Simulation summary

Crystal	Space group	Case	Method	Remark	Result
La2O2Te	I4/mmm	F_O, in the growth environment that most promotes this defect	r²SCAN with HSE06 band edges	further charges may be stable	defect formation energy at the valence band maximum (q = +1) -2.10 eV
rock-salt CdS	-	Cd_S, in the growth environment that most promotes this defect	r²SCAN with HSE06 band edges	-	defect formation energy at the valence band maximum (q = +2) -1.38 eV; defect formation energy at the valence band maximum (q = +1) -0.16 eV; defect formation energy at the valence band maximum (q = 0) 1.07 eV
TiS2	R-3m	interstitial H, in the growth that favours it most	r²SCAN+rVV10 with HSE06 band edges	-	defect formation energy at the valence band maximum (q = +1) 0.38 eV; defect formation energy at the valence band maximum (q = 0) 1.03 eV
BaBiBS4	C2/m	Ho_Bi, in the growth environment that most promotes this defect	r²SCAN with HSE06 band edges	further charges may be stable	defect formation energy at the valence band maximum (q = +2) -1.43 eV; defect formation energy at the valence band maximum (q = 0) 0.45 eV
CrVO4-type InPO4	-	Mg_In, in the growth environment that most promotes this defect	r²SCAN with HSE06 band edges	further charges may be stable	defect formation energy at the valence band maximum (q = +1) 2.10 eV; defect formation energy at the valence band maximum (q = 0) 1.22 eV; defect formation energy at the valence band maximum (q = -1) 2.75 eV
Ca3Al2As4	C2/c	La_Ca, Wyckoff site 8f, x = 0.12, y = 0.37, z = 0.98, optimal growth conditions for forming this defect	r²SCAN with HSE06 band edges	further charges may be stable	defect formation energy at the valence band maximum (q = +1) -0.17 eV
Ge(SeO3)2	Pa-3	Sb_Ge, in the growth environment that most promotes this defect	r²SCAN with HSE06 band edges	further charges may be stable	defect formation energy at the valence band maximum (q = +1) -2.71 eV; defect formation energy at the valence band maximum (q = 0) 1.44 eV; defect formation energy at the valence band maximum (q = -1) 5.50 eV
α-GaGeTe	-	V_Ga, in the growth environment that most promotes this defect	r²SCAN+rVV10 with HSE06 band edges	further charges may be stable	defect formation energy at the valence band maximum (q = 0) 1.42 eV; defect formation energy at the valence band maximum (q = -1) 1.44 eV; defect formation energy at the valence band maximum (q = -2) 2.08 eV; defect formation energy at the valence band maximum (q = -3) 2.75 eV